{"formula": "Be(NO3)F", "sg": "R32", "xc": "r2SCAN+rVV10", "conventional cell volume (hexagonal axes, Z = 9) [Å³]": 1027}
{"formula": "Al3Pd2RhY2La", "sg": "Amm2, orthorhombic", "xc": "r2SCAN meta-GGA", "cell volume V [Å³]": 367.6, "number of formula units Z": 2}
{"formula": "Al3Ga2InPN5", "sg": "Cm, monoclinic", "xc": "DFT (PBE)", "cell volume V (Z = 2) [Å³]": 324.9, "volume per atom [Å³]": 13.54}
{"formula": "ZrSPo", "sg": "Pnma, orthorhombic", "xc": "r2SCAN+D3(BJ)", "volume of the unit cell [Å³]": 340.2, "number of atoms in the cell": 12}
{"formula": "TiVC2", "sg": "R-3m", "xc": "r2SCAN meta-GGA", "cell volume (hexagonal axes, 12 atoms) [Å³]": 113.6}
{"formula": "ordered In0.5Ga0.5S", "sg": "Pmn2_1, orthorhombic", "xc": "DFT (PBEsol)", "cell volume (8 atoms) [Å³]": 170.4, "volume per atom [Å³]": 21.29}
{"formula": "cubic calcium zirconate", "sg": "Pm-3m, cubic", "xc": "AFQMC", "volume of the unit cell (5 atoms) [Å³]": 69.02}
{"formula": "GaIr17La27", "sg": "P1, triclinic", "xc": "r2SCAN meta-GGA", "unit cell volume (Z = 1) [Å³]": 1210}
{"formula": "MgZn2O3", "sg": "Imm2", "xc": "SevenNet-l3i5 (machine-learned potential)", "unit cell volume (12 atoms) [Å³]": 148.2, "volume per atom [Å³]": 12.35}
{"formula": "wurtzite copper(I) chloride", "sg": "P6_3mc, hexagonal", "xc": "r2SCAN+D3(BJ)", "volume of the conventional unit cell [Å³]": 75.41, "number of atoms in the cell": 4}
{"formula": "SiBiTe3", "sg": "P-31m, trigonal", "xc": "MACE-MPA-0+D3(BJ) (machine-learned potential)", "volume of the unit cell [Å³]": 318.6, "number of formula units Z": 2}
{"formula": "CdRbP", "sg": "P6_3/mmc, hexagonal", "xc": "DFT-LDA", "volume of the conventional unit cell (Z = 2) [Å³]": 167.0}
{"formula": "SnTiHfS6", "sg": "P1, triclinic", "xc": "r2SCAN+D3(BJ)", "cell volume V [Å³]": 194.9, "number of atoms in the cell": 9}
{"formula": "Li2HgO2", "sg": "R-3m", "xc": "r2SCAN meta-GGA", "unit-cell volume (hexagonal axes, Z = 3) [Å³]": 185.7}
{"formula": "CaBGeP", "sg": "P4/nmm, tetragonal", "xc": "MACE-MPA-0 (machine-learned potential)", "unit-cell volume (8 atoms) [Å³]": 148.6}
{"formula": "GeNbO", "sg": "Cmcm, orthorhombic", "xc": "r2SCAN meta-GGA", "volume of the unit cell (12 atoms) [Å³]": 170.4}
{"formula": "berlinite AlPO4", "sg": "P3221", "xc": "DFT (PBE)", "unit cell volume [Å³]": 247.5, "number of formula units Z": 3}
{"formula": "InGaN2", "sg": "R-3m", "xc": "r2SCAN meta-GGA", "unit cell volume (hexagonal axes) [Å³]": 132.4, "number of formula units Z": 3, "volume per atom [Å³]": 11.03}
{"formula": "ordered In0.5Al0.5N", "sg": "R3m, rhombohedral", "xc": "revTPSS", "volume of the unit cell (hexagonal axes) [Å³]": 314.2, "number of atoms in the cell": 24, "volume per atom [Å³]": 13.09}
{"formula": "hafnium(IV) nitride", "sg": "R-3m, rhombohedral", "xc": "DFT (PBEsol)", "cell volume (hexagonal axes, 21 atoms) [Å³]": 247.5}
{"formula": "trigonal lithium niobate", "xc": "DFT (PBEsol)", "cell volume (hexagonal axes) [Å³]": 315.1, "number of atoms in the cell": 30, "volume per atom [Å³]": 10.50}
{"formula": "CoMo", "sg": "R-3m, rhombohedral", "xc": "DFT (PBE)", "remark": "not the ground state", "conventional cell volume (hexagonal axes) [Å³]": 79.98, "number of formula units Z": 3}
{"formula": "ZnMgTe2", "sg": "P3m1, trigonal", "xc": "PET-OMat-S (machine-learned potential)", "unit-cell volume [Å³]": 128.3, "number of formula units Z": 1, "volume per atom [Å³]": 32.07}
{"formula": "Zn3BeSe4", "sg": "R3m, rhombohedral", "xc": "SevenNet-0+D3(BJ) (machine-learned potential)", "unit-cell volume (hexagonal axes) [Å³]": 510.4, "number of formula units Z": 3}